trigonal Rb3NaCd2F9 [P-3m1] by r²SCAN -> shortest Cd–F distance 2.13 angstrom, shortest Na–F distance 2.23 angstrom, shortest Rb–F distance 3.03 angstrom
cubic NpFe [Fd-3m] by r²SCAN -> shortest Np–Fe distance 2.73 angstrom, dNN(Np–Np) 2.73 angstrom
hexagonal Nb5Ga3B [P6_3/mcm] by r²SCAN -> shortest Nb–B distance 2.31 angstrom, dNN(Nb–Nb) 2.66 angstrom, shortest Nb–Ga distance 2.72 angstrom
orthorhombic LaCo2Cu [Pmmn] by r²SCAN -> dNN(Co–Co) 2.37 angstrom, shortest Co–Cu distance 2.42 angstrom, shortest La–Co distance 2.76 angstrom
orthorhombic Na2MgRhF8 [Cmmm] by r²SCAN -> shortest Mg–F distance 1.87 angstrom, shortest Rh–F distance 1.89 angstrom, shortest Na–F distance 2.17 angstrom
triclinic C16H20Br4CdN6O8 [P-1] by r²SCAN+rVV10 -> shortest O–H distance 0.97 angstrom, shortest C–H distance 1.08 angstrom, shortest C–O distance 1.25 angstrom, shortest C–N distance 1.32 angstrom, dNN(C–C) 1.39 angstrom, shortest C–Br distance 1.89 angstrom
rhombohedral In2Sn [R-3m] by r²SCAN -> shortest In–Sn distance 3.00 angstrom
tetragonal LaRhGe3 [I4mm] by r²SCAN -> shortest Rh–Ge distance 2.41 angstrom, shortest La–Ge distance 3.24 angstrom
tetragonal FeGa2Se4 [P-42m] by r²SCAN -> shortest Ga–Se distance 2.43 angstrom, shortest Fe–Se distance 2.45 angstrom
orthorhombic YbPdGe [Imm2] by r²SCAN -> shortest Pd–Ge distance 2.54 angstrom, shortest Yb–Pd distance 2.93 angstrom, shortest Yb–Ge distance 3.00 angstrom
cubic Ba2LaSbO6 [Fm-3m] by r²SCAN -> shortest Sb–O distance 1.99 angstrom, shortest La–O distance 2.34 angstrom, shortest Ba–O distance 3.07 angstrom
hexagonal Sr2Ag2AsP [P-6m2] by r²SCAN -> shortest Ag–As distance 2.58 angstrom, shortest Ag–P distance 2.58 angstrom, shortest Sr–Ag distance 3.30 angstrom
orthorhombic Sr2Pd6PTe [Pmmn] by r²SCAN -> shortest Pd–P distance 2.30 angstrom, shortest Pd–Te distance 2.61 angstrom, shortest Sr–Pd distance 3.12 angstrom
Mg2Ag3Zn [Cmmm] by r²SCAN -> shortest Ag–Zn distance 2.68 angstrom, shortest Mg–Ag distance 2.83 angstrom
tetragonal BaHg3Sb [I4mm] by r²SCAN+rVV10 -> shortest Hg–Sb distance 2.80 angstrom, dNN(Hg–Hg) 2.86 angstrom, shortest Ba–Sb distance 3.73 angstrom
orthorhombic ordered Mg1.5Zn0.5Au [Cmmm] by r²SCAN -> shortest Mg–Au distance 2.77 angstrom, shortest Mg–Zn distance 2.83 angstrom
triclinic C15H15Cl2N3O4 [P-1] by r²SCAN+rVV10 -> shortest H–N distance 1.01 angstrom, shortest C–H distance 1.08 angstrom, shortest C–O distance 1.22 angstrom, shortest C–N distance 1.32 angstrom, dNN(C–C) 1.38 angstrom, shortest C–Cl distance 1.73 angstrom
cubic strontium hafnium oxide [Pm-3m] by r²SCAN -> shortest Hf–O distance 2.06 angstrom, shortest Sr–O distance 2.91 angstrom
orthorhombic LaPd2Ge [Pnma] by r²SCAN -> shortest Pd–Ge distance 2.57 angstrom, shortest La–Pd distance 3.05 angstrom
orthorhombic Sr2Pd2ZnGa [Ibam] by r²SCAN -> shortest Pd–Ga distance 2.56 angstrom, shortest Pd–Zn distance 2.61 angstrom, shortest Sr–Zn distance 3.25 angstrom
tetragonal Tl5Te2At [I4/mcm] by r²SCAN+rVV10 -> shortest Tl–Te distance 3.22 angstrom, shortest Tl–At distance 3.40 angstrom
monoclinic Tl3Cd2UTe6 [C2/m] by r²SCAN+rVV10 -> shortest Cd–Te distance 3.02 angstrom, shortest U–Te distance 3.02 angstrom, shortest Tl–Te distance 3.35 angstrom
orthorhombic Ni5Pt6Zn [Cmmm] by r²SCAN -> shortest Ni–Pt distance 2.60 angstrom, shortest Pt–Zn distance 2.64 angstrom
LaY2GaC [P4/mmm] by r²SCAN -> shortest Y–C distance 2.45 angstrom, shortest La–C distance 2.57 angstrom, shortest La–Ga distance 3.47 angstrom
GaSb [P42/mnm] by r²SCAN+rVV10 -> shortest Ga–Sb distance 2.63 angstrom
rhombohedral LiSrTeI [R-3m] by r²SCAN+rVV10 -> shortest Li–Te distance 2.80 angstrom, shortest Sr–I distance 3.26 angstrom
monoclinic Na3BeO3 [P2_1/c] by r²SCAN -> shortest Be–O distance 1.63 angstrom, shortest Na–O distance 2.23 angstrom
orthorhombic RbPbIF2 [Cmcm] by r²SCAN -> shortest Pb–F distance 2.37 angstrom, shortest Rb–F distance 2.79 angstrom, shortest Rb–I distance 3.61 angstrom
SrRh2SnSb [P4/nmm] by r²SCAN -> shortest Rh–Sb distance 2.62 angstrom, shortest Rh–Sn distance 2.67 angstrom, shortest Sr–Rh distance 3.43 angstrom
orthorhombic Cr3IrB3 [Cmcm] by r²SCAN -> dNN(B–B) 1.74 angstrom, shortest Cr–B distance 2.15 angstrom, shortest Ir–B distance 2.15 angstrom
tetragonal Pd2MnAl [P4/mmm] by r²SCAN -> shortest Pd–Al distance 2.67 angstrom, shortest Pd–Mn distance 2.67 angstrom
Cs4KCuO2S [P4/mmm] by r²SCAN+rVV10 -> shortest Cu–O distance 1.78 angstrom, shortest K–O distance 2.55 angstrom, shortest Cs–O distance 2.94 angstrom, shortest Cs–S distance 3.64 angstrom